DFT results

According to r²SCAN, LaNiAu [C2/m] has an interband ε2 (0.5 eV) of 58, an interband ε2 (0.75 eV) of 40, an interband ε2 (1 eV) of 31, an interband ε2 (1.25 eV) of 29, an interband ε2 (1.5 eV) of 24 and an interband ε2 (2 eV) of 19.
According to r²SCAN, CaY2Pd9 [P4/mmm] has an interband ε2 (3 eV) of 19 and an interband ε2 (5 eV) of 9.5.